Calculated properties

At the DFT-r2SCAN level, Sc$_3$Rh$_2$Si$_4$ in C2/m shows a number of electrons in occupied 3d states per Sc atom of 1.9, a centre of gravity of the occupied Sc 3d states with respect to the Fermi energy of -2.29 eV, a number of electrons in occupied 4d states per Rh atom of 8.4, a centre of gravity of the occupied Rh 4d states with respect to the Fermi energy of -3.49 eV, a number of electrons in occupied 3p states per Si atom of 3.0 and a centre of gravity of the occupied Si 3p states with respect to the Fermi energy of -3.69 eV.
According to r2SCAN+rVV10 with HSE06 band edges, a native Te interstitial in KLaTe$_2$ in R$\bar{3}$m (remark: further charges may be stable) has a (0/+2) thermodynamic transition level above the valence band edge of 0.25 eV, a (0/+2) thermodynamic transition level below the conduction band edge of 1.95 eV, a (−2/0) thermodynamic transition level above the valence band edge of 2.15 eV and a (−2/0) thermodynamic transition level below the conduction band edge of 0.06 eV.
At the DFT-r2SCAN level, amorphous Si$_{0.78}$Mg$_{0.14}$Y$_{0.08}$O$_x$N$_y$ (N/(N+O) = 0.37) (remark: a learned potential made the glass) shows a formation energy of -2.211 eV/atom.
According to r2SCAN+rVV10, tetragonal ZnSnP$_2$(100) deposited on tetragonal Si$_3$Ge(110) [diamond structure (100)] (remark: not checked against measurements) has a hole barrier from ZnSnP$_2$ into Si$_3$Ge of -0.64 eV and an electron barrier from Si$_3$Ge into ZnSnP$_2$ of 0.19 eV.
According to r2SCAN+U, BaNdMn$_2$O$_5$ in P4/mmm has a Bader volume averaged over Ba sites of 22.4 Å³, a Bader volume averaged over Nd sites of 15.6 Å³, a Bader volume averaged over Mn sites of 9.7 Å³ and a Bader volume averaged over O sites of 13.0 Å³.
According to r2SCAN+U, alluaudite-type AgMn$_3$(H$_2$AsO$_4$)(AsO$_4$)$_2$ has a H–O nearest-neighbor distance of 1.08 Å, an As–O nearest-neighbor distance of 1.67 Å, a Mn–O nearest-neighbor distance of 2.11 Å and an Ag–O nearest-neighbor distance of 2.39 Å.
At the r2SCAN+rVV10 level, CsNpTe$_2$ in P6$_3$/mmc shows a mean atomic volume of 40.9 Å³/atom.
According to r2SCAN+rVV10, tetragonal FeF$_2$(101) covered by tetragonal MnIr(101) (remark: this method failed a lab check: work of separation) has an ideal work of separation (W$_{sep}$) of 1.84 J m-2.
According to r2SCAN + SOC, CaTiS$_3$ (calcium titanium sulfide) in Pnma (remark: The undoped crystal's own electrons and holes change the coefficient by 10 μV/K or more up to 10¹⁸ per cm³ at 600 K and up to 10¹⁹ at 900 K, and the second set's often at heavier doping and lower temperature too. Those values, of which some even have their sign reversed, hang on the gap, and on giving electrons and holes the same relaxation time. r2SCAN usually makes a gap too narrow. HSE06 gives these bands a gap of 1.00 eV) has an intrinsic electrical conductivity divided by the relaxation time at room temperature of 8.7e-05 ×10¹⁸ per Ω m s, an intrinsic electrical conductivity divided by the relaxation time at 600 K of 0.046 ×10¹⁸ per Ω m s and an intrinsic electrical conductivity divided by the relaxation time at 900 K of 0.48 ×10¹⁸ per Ω m s.
According to DFT-r2SCAN, ZnCrTiS$_4$ in Imma (absolute temperature 600 K) has an intragrain lattice thermal conductivity along a for a grain size of 100 nm of 3.0 W/m·K, a grain-interior phonon thermal conductivity parallel to b at 100 nm grain size of 3.4 W/m·K and an intragranular κ$_{lat}$ along the c axis (grain size 100 nm) of 3.0 W/m·K.
According to r2SCAN+rVV10 shifted to the HSE06 gap, C$_{22}$H$_{22}$Cl$_2$S$_2$ in P$\bar{1}$ has a direct optical absorption onset E$_{onset}$ at 1 μm⁻¹ of 3.40 eV, a calculated E$_{onset}$ − E$_g$ of 0.16 eV, a direct optical absorption onset E$_{onset}$ at 10 μm⁻¹ of 3.42 eV, a direct optical absorption coefficient α at λ = 589 nm of 0.00 per μm and a maximum theoretical PV efficiency for a 0.5-micrometer-thick absorber (direct absorption only) of 1.4 %.
According to DFT-r2SCAN, a neutral Al-on-Fe antisite in FeAl2 in Fd-3m (24-atom cell) has a mean density of states in a window of roughly ±0.4 eV centred on E$_F$ of 0.600 states/eV per atom.
At the DFT-r2SCAN level, YOF (yttrium oxyfluoride) in Pnma shows a B$_0$ of 151 GPa.
According to evGW@r2SCAN, KBiSSe in R3m has a calculated minimum vertical band gap of 2.675 eV.
According to DFT-r2SCAN, Mg$_2$ZnN$_2$ in I4/mmm has a mean atomic volume of 11.9 Å³/atom.
According to DFT-r2SCAN, SrFeGa$_3$ in Pm$\bar{3}$m has a magnetic moment per atom of 0.00 μ_B/atom.